Computed values

r2SCAN run on Au3InSn (Pmmn, No. 59) finished: ε_1 at 633 nm = -21, imaginary part of the dielectric constant at a wavelength of 633 nm = 18
r2SCAN run on Pd4Pt4In (I4/mmm, No. 139) finished: ε_1 at 633 nm = -15, imaginary part of the dielectric constant at a wavelength of 633 nm = 18
r2SCAN run on Pd9Ge2Bi (P4/mmm, No. 123) finished: ε_1 at 633 nm = -7.7, imaginary part of the dielectric constant at a wavelength of 633 nm = 40
r²SCAN+rVV10 run on CuInZrTe3 (Cmcm, No. 63) finished: ε_1 at 633 nm = 11, imaginary part of the dielectric constant at a wavelength of 633 nm = 20
r2SCAN run on NbW4Mo5 (P4/mmm, No. 123) finished: ε_1 at 633 nm = -1.2, imaginary part of the dielectric constant at a wavelength of 633 nm = 25
r2SCAN run on Cu2AuZn2 (P4/mbm, No. 127) finished: ε_1 at 633 nm = -3.6, imaginary part of the dielectric constant at a wavelength of 633 nm = 20
r2SCAN run on SrRu2Al9 (P6/mmm, No. 191) finished: ε_1 at 633 nm = 15, imaginary part of the dielectric constant at a wavelength of 633 nm = 18
r2SCAN run on HfZrPd2Cu2Al2 (P-4m2) finished: ε_1 at 633 nm = -2.4, imaginary part of the dielectric constant at a wavelength of 633 nm = 13
r2SCAN run on Zr2Mo2C3 (C2/m, No. 12) finished: ε_1 at 633 nm = 9.0, imaginary part of the dielectric constant at a wavelength of 633 nm = 20
r2SCAN run on LaY3 (P63/mmc, No. 194) finished: ε_1 at 633 nm = -1.3, imaginary part of the dielectric constant at a wavelength of 633 nm = 20
r2SCAN run on Sc4SiSe2S (P2/m, No. 10) finished: ε_1 at 633 nm = 4.9, imaginary part of the dielectric constant at a wavelength of 633 nm = 9.1
r²SCAN+rVV10 run on YScSb2 (Pmmn, No. 59) finished: ε_1 at 633 nm = 7.8, imaginary part of the dielectric constant at a wavelength of 633 nm = 14
r2SCAN run on La4Ni2Sn5 (C2/m, No. 12) finished: ε_1 at 633 nm = 2.2, imaginary part of the dielectric constant at a wavelength of 633 nm = 18
r2SCAN run on Pt7Ag4 (C2/m) finished: ε_1 at 633 nm = -18, imaginary part of the dielectric constant at a wavelength of 633 nm = 19
r2SCAN run on CaCu3Zn2 (Cmcm) finished: ε_1 at 633 nm = -16, imaginary part of the dielectric constant at a wavelength of 633 nm = 14
r2SCAN run on La2PtCuAs2O2 (P-4m2, No. 115) finished: ε_1 at 633 nm = 6.1, imaginary part of the dielectric constant at a wavelength of 633 nm = 0.81
r²SCAN+rVV10 run on C10H4AgN2S8 (Pnnm, No. 58) finished: ε_1 at 633 nm = 4.3, imaginary part of the dielectric constant at a wavelength of 633 nm = 0.18
r2SCAN run on SrAgIn (Imm2, No. 44) finished: ε_1 at 633 nm = -7.3, imaginary part of the dielectric constant at a wavelength of 633 nm = 21
r2SCAN run on CuAu4Zn5 (P4/mmm) finished: ε_1 at 633 nm = -12, imaginary part of the dielectric constant at a wavelength of 633 nm = 8.4
r2SCAN run on Zr2Ir3Al9 (Cmcm, No. 63) finished: ε_1 at 633 nm = 12, imaginary part of the dielectric constant at a wavelength of 633 nm = 28
r2SCAN run on La2Cu2Ga (Immm, No. 71) finished: ε_1 at 633 nm = -7.4, imaginary part of the dielectric constant at a wavelength of 633 nm = 22
r2SCAN run on YNi4Zn2 (I4/mmm, No. 139) finished: ε_1 at 633 nm = -6.2, imaginary part of the dielectric constant at a wavelength of 633 nm = 23
r2SCAN run on Sr2Ir4ZnSn3 (P-4m2) finished: ε_1 at 633 nm = -2.7, imaginary part of the dielectric constant at a wavelength of 633 nm = 20
r2SCAN run on Ni2CuGa2 (P4/mbm, No. 127) finished: ε_1 at 633 nm = 3.1, imaginary part of the dielectric constant at a wavelength of 633 nm = 16
r²SCAN+rVV10 run on La4P3S (Cmmm, No. 65) finished: ε_1 at 633 nm = 8.8, imaginary part of the dielectric constant at a wavelength of 633 nm = 5.1
r2SCAN run on Ti3PSe3 (I4132, No. 214) finished: ε_1 at 633 nm = 0.45, imaginary part of the dielectric constant at a wavelength of 633 nm = 12
r2SCAN run on Zr2IrZn (Amm2, No. 38) finished: ε_1 at 633 nm = -3.5, imaginary part of the dielectric constant at a wavelength of 633 nm = 21
r2SCAN run on HfNiPdIn (F-43m) finished: ε_1 at 633 nm = 0.73, imaginary part of the dielectric constant at a wavelength of 633 nm = 14
r2SCAN run on Ho3Ir3Ga8 (Immm, No. 71) finished: ε_1 at 633 nm = 6.7, imaginary part of the dielectric constant at a wavelength of 633 nm = 20
r2SCAN run on Zr12AgZn3 (P4/mmm, No. 123) finished: ε_1 at 633 nm = -8.2, imaginary part of the dielectric constant at a wavelength of 633 nm = 26
r2SCAN run on LaPd4Ge (Cmmm) finished: ε_1 at 633 nm = -6.8, imaginary part of the dielectric constant at a wavelength of 633 nm = 16
r2SCAN run on SrScPt2Ga (I-4m2, No. 119) finished: ε_1 at 633 nm = 1.4, imaginary part of the dielectric constant at a wavelength of 633 nm = 12